Zn3WO5 (P1, no. 1) was studied in DFT (r2SCAN), where its energy above the convex hull of competing phases equals 70 meV/atom.

ScPd2Cd (Fm-3m) was studied in DFT (r2SCAN), where its energy above the convex hull of competing phases equals -13 meV/atom and its DOS at the Fermi level equals 0.56 per eV per atom.

Within DFT (r2SCAN), Ca7MgIr16O48 (P-1, no. 2) (remark: with spin-orbit coupling) is found to have an energy above the convex hull of competing phases of 36 meV/atom.

InHf3N5 (Cmcm, no. 63) was studied in DFT (r2SCAN), where its energy above the convex hull of competing phases equals 76 meV/atom.

Within r²SCAN+rVV10, SrBiO2Cl (I4mm) (remark: with spin-orbit coupling) is found to have an energy above the convex hull of competing phases of 41 meV/atom.

CsBaP (P4/nmm, no. 129) was studied in r²SCAN+rVV10, where its energy above the convex hull of competing phases equals 49 meV/atom.

Within DFT (r2SCAN), TaNbC2 (P63/mmc, no. 194) is found to have an energy above the convex hull of competing phases of -12 meV/atom and a DOS at the Fermi level of 0.17 per eV per atom.

Within DFT (r2SCAN), Ti4NbCN4 (I4/mmm, no. 139) is found to have an energy above the convex hull of competing phases of 39 meV/atom and a DOS at the Fermi level of 0.42 per eV per atom.

Within r²SCANh, antiferroelectric PbZrO3 (remark: with spin-orbit coupling) is found to have an energy above the convex hull of competing phases of 55 meV/atom.

AuCAs (Pm, no. 6) was studied in r²SCAN+rVV10, where its energy above the convex hull of competing phases equals 45 meV/atom and its DOS at the Fermi level equals 0.16 per eV per atom.

Within r²SCAN+rVV10, PtSbTe (P213) (remark: with spin-orbit coupling) is found to have an energy above the convex hull of competing phases of 59 meV/atom.

YSc2Mo4Ge2Si2 (Immm) was studied in DFT (r2SCAN), where its energy above the convex hull of competing phases equals 118 meV/atom and its DOS at the Fermi level equals 0.56 per eV per atom.

CdSc8Hf3Zr4N16 (R3m) was studied in DFT (r2SCAN) (remark: with spin-orbit coupling), where its energy above the convex hull of competing phases equals 61 meV/atom.

LiCa2IBr2ClF (P-1, no. 2) was studied in r²SCAN+rVV10, where its energy above the convex hull of competing phases equals 93 meV/atom.

ScTi5C4N2 (P-3m1, no. 164) was studied in DFT (r2SCAN), where its energy above the convex hull of competing phases equals 4 meV/atom and its DOS at the Fermi level equals 0.15 per eV per atom.

Within r²SCAN+rVV10, ThRh2As (Pnma, no. 62) is found to have an energy above the convex hull of competing phases of 49 meV/atom and a DOS at the Fermi level of 0.54 per eV per atom.